DFT results

## In3HfI7 (space group Cm)
r2SCAN+rVV10 results
unit cell volume: 910.6 Å³
number of atoms in the cell: 22

## BaPtNi (space group Imma)
DFT (r2SCAN) results
unit cell volume (Z = 4): 235.4 Å³

## GaBP2 (space group P-4m2)
PET-OMAD-S (machine-learned potential) results
unit cell volume: 61.65 Å³
number of formula units Z: 1

## Sc2Te (space group P-3m1)
DFT-PBE results
unit cell volume (3 atoms): 78.99 Å³

## LaNbO4 (lanthanum niobate) (space group I4_1/amd)
MS-PBEl results
unit cell volume: 400.4 Å³
number of atoms in the cell: 24

## Sm2TmSi2 (space group P4/mbm)
DFT (r2SCAN) results
unit cell volume: 243.9 Å³
number of atoms in the cell: 10

## NbIrGa (space group F-43m)
DFT-PBE results
unit cell volume: 220.9 Å³
number of atoms in the cell: 12

## NaFeAs2O7 (space group P2_1)
r2SCAN+U results
unit cell volume (22 atoms): 288.2 Å³

## Sr3Mn2FeO9 (space group P3m1)
DFT (r2SCAN) results
unit cell volume: 166.6 Å³
number of atoms in the cell: 15

## CaLaIrAu (space group Amm2)
vdW-DF-cx results
unit cell volume (Z = 2): 189.7 Å³

## Hf4AgZnN2 (space group P-6m2)
DFT-PBEsol results
unit cell volume: 123.9 Å³
number of formula units Z: 1

## hexagonal gadolinia (space group P-3m1)
SevenNet-l3i5 (machine-learned potential) results
unit cell volume: 72.52 Å³
number of formula units Z: 1
volume per atom: 14.50 Å³